Simulation summary

Task: estimate the G₀W₀@r2SCAN result for Sr$_{2}$Ti$_{3}$O$_{8}$ (Cmmm).
Answer: G0W0 Fermi surface complexity factor for electrons 2.4, G0W0 electron effective mass along the lightest direction 0.53 m_e, electron effective mass m* from one-shot GW along the axis of largest mass 5.32 m_e, assured electron Fermi-surface complexity factor N$_{v}$*K* at the G₀W₀ level 2.2 and assured electron density-of-states effective mass (G0W0) 1.45 m_e